Calculated properties

HfTiNi<sub>4</sub>Al<sub>2</sub> (P4/mmm)
functional: r2SCAN meta-GGA
interband ε2 (3 eV): 14
interband ε2 (5 eV): 11

TiCuSb (I4/mmm)
functional: r2SCAN meta-GGA
interband ε2 (3 eV): 13
interband ε2 (5 eV): 12

LiRhPdIn (F-43m)
functional: r2SCAN meta-GGA
interband ε2 (0.5 eV): 17
interband ε2 (0.75 eV): 21
interband ε2 (1 eV): 27
interband ε2 (1.25 eV): 28
interband ε2 (1.5 eV): 24
interband ε2 (2 eV): 19

La<sub>2</sub>PdGa<sub>3</sub> (Fmmm)
functional: r2SCAN meta-GGA
interband ε2 (0.5 eV): 72
interband ε2 (0.75 eV): 46
interband ε2 (1 eV): 25
interband ε2 (1.25 eV): 21
interband ε2 (1.5 eV): 17
interband ε2 (2 eV): 13